HfTiN (Cmmm); GGA-PBEsol; unit cell volume 162.2 Å³; number of formula units Z 4; volume per atom 13.52 Å³
C2H8NNaO6P2 (P-1); r2SCAN+rVV10; unit cell volume (Z = 2) 370.4 Å³
ErPdB4 (Pmma); r²SCAN; unit cell volume (12 atoms) 130.0 Å³
Al3PAsSb (P3m1); PET-OMat-S (machine-learned potential); unit cell volume 148.1 Å³; number of formula units Z 1; volume per atom 24.68 Å³